amorphous Zn39In31Zr30 oxide
functional: r²SCAN+rVV10
remark: a learned potential made the glass; this method failed its lab check; its conductivities tend to be low
harmonic Allen-Feldman heat conductivity at 300 K: 0.869 W m-1 K-1
thermal diffusivity a (T = 300 K): 0.339 mm²/s

amorphous (SiO2)0.783(BaO)0.159(B2O3)0.058
functional: r²SCAN+rVV10
remark: a learned potential made the glass; this method failed its lab check; its conductivities tend to be low
harmonic Allen-Feldman heat conductivity at 300 K: 0.734 W m-1 K-1
thermal diffusivity a (T = 300 K): 0.436 mm²/s

amorphous (HfO2)0.71(La2O3)0.232(Ta2O5)0.058
functional: r²SCAN+rVV10
remark: a learned potential made the glass; this method failed its lab check; its conductivities tend to be low
harmonic Allen-Feldman heat conductivity at 300 K: 0.757 W m-1 K-1
thermal diffusivity a (T = 300 K): 0.323 mm²/s

amorphous As12Sb19Te38Se31 (at.%)
functional: r²SCAN+rVV10
remark: a learned potential made the glass; this method failed its lab check; its conductivities tend to be low
harmonic Allen-Feldman heat conductivity at 300 K: 0.145 W m-1 K-1
thermal diffusivity a (T = 300 K): 0.118 mm²/s

amorphous Si71Y20La9 oxynitride with 32% N
functional: r²SCAN+rVV10
remark: a learned potential made the glass; this method failed its lab check; its conductivities tend to be low
harmonic Allen-Feldman heat conductivity at 300 K: 0.786 W m-1 K-1
thermal diffusivity a (T = 300 K): 0.392 mm²/s

amorphous B36N27H21Si16 at 2.786 g/cm³
functional: r²SCAN+rVV10
remark: a learned potential made the glass; the glass is under strong stress; this method failed its lab check; its conductivities tend to be low
harmonic Allen-Feldman heat conductivity at 300 K: 1.28 W m-1 K-1
thermal diffusivity a (T = 300 K): 0.530 mm²/s

amorphous As14Sb25Se61 (at.%)
functional: r²SCAN+rVV10
remark: a learned potential made the glass; this method failed its lab check; its conductivities tend to be low
harmonic Allen-Feldman heat conductivity at 300 K: 0.162 W m-1 K-1
thermal diffusivity a (T = 300 K): 0.122 mm²/s

amorphous Al56Hf34Ti10 oxide
functional: r²SCAN+rVV10
remark: a learned potential made the glass; this method failed its lab check; its conductivities tend to be low
harmonic Allen-Feldman heat conductivity at 300 K: 0.998 W m-1 K-1
thermal diffusivity a (T = 300 K): 0.392 mm²/s

amorphous (In2O3)0.394(SnO2)0.425(Ga2O3)0.11(Al2O3)0.071
functional: r²SCAN+rVV10
remark: a learned potential made the glass; this method failed its lab check; its conductivities tend to be low
harmonic Allen-Feldman heat conductivity at 300 K: 0.778 W m-1 K-1
thermal diffusivity a (T = 300 K): 0.318 mm²/s

amorphous In84Zn16 oxide
functional: r²SCAN+rVV10
remark: a learned potential made the glass; this method failed its lab check; its conductivities tend to be low
harmonic Allen-Feldman heat conductivity at 300 K: 0.791 W m-1 K-1
thermal diffusivity a (T = 300 K): 0.318 mm²/s

amorphous Ge26S74 (at.%)
functional: r²SCAN+rVV10
remark: a learned potential made the glass; this method failed its lab check; its conductivities tend to be low
harmonic Allen-Feldman heat conductivity at 300 K: 0.184 W m-1 K-1
thermal diffusivity a (T = 300 K): 0.144 mm²/s

amorphous Zn20Sn20O60 (at.%)
functional: r²SCAN+rVV10
remark: a learned potential made the glass; this method failed its lab check; its conductivities tend to be low
harmonic Allen-Feldman heat conductivity at 300 K: 0.836 W m-1 K-1
thermal diffusivity a (T = 300 K): 0.316 mm²/s